Task: estimate the r2SCAN meta-GGA result for Sr3Cu4Ge4 [Immm].
Answer: net spin moment 0.0 μ_B/atom

Task: estimate the WC result for B2 CuTi [Pm-3m].
Answer: net spin moment 0.4 μ_B/atom

Task: estimate the r2SCAN+U result for tetragonal Cs3F7W [P4/mbm].
Answer: net spin moment 0.2 μ_B/atom

Task: estimate the r2SCAN meta-GGA result for cubic B3FeIr10 [Fm-3m].
Answer: net spin moment 0.2 μ_B/atom

Q: What does r2SCAN meta-GGA give for LaCr3Sn [Pmma]?
A: The net spin moment is 0.0 μ_B/atom.

Task: estimate the r2SCAN+U result for triclinic AuCrO4 [P-1].
Answer: net spin moment 0.0 μ_B/atom

Task: estimate the r2SCAN+rVV10 result for monoclinic Cl2Cs2I4Pa [C2/m].
Answer: net spin moment 0.1 μ_B/atom

Q: What does r2SCAN+U give for monoclinic F2OV [P21/c]?
A: The net spin moment is 0.0 μ_B/atom.

Q: What does r2SCAN meta-GGA give for Ba4PdIn3 [Pmm2]?
A: The net spin moment is 0.1 μ_B/atom.

Q: What does HSE06 hybrid DFT give for orthorhombic MoNb2Te16V4W [Amm2]?
A: The net spin moment is 0.2 μ_B/atom.

Task: estimate the r2SCAN meta-GGA result for VCoRhGe [I-4m2].
Answer: net spin moment 0.2 μ_B/atom

Task: estimate the rMS-RPBEl result for cubic FeMnSiV [F-43m] (1 + 1 superlattice) (remark: not the ground state).
Answer: net spin moment 1.1 μ_B/atom

Task: estimate the DFT-LDA result for MnPd8 [I4/mmm].
Answer: net spin moment 0.5 μ_B/atom

Q: What does r2SCAN+rVV10 give for the (110) surface of CsCl-type CoSc (8.7 Å film) (remark: doubtful)?
A: The net spin moment is 0.2 μ_B/atom.

Task: estimate the r2SCAN meta-GGA result for La3NiBi [Pnma].
Answer: net spin moment 0.0 μ_B/atom

Q: What does r2SCAN meta-GGA give for tetragonal MnNiRhTa [I-4m2]?
A: The net spin moment is 0.0 μ_B/atom.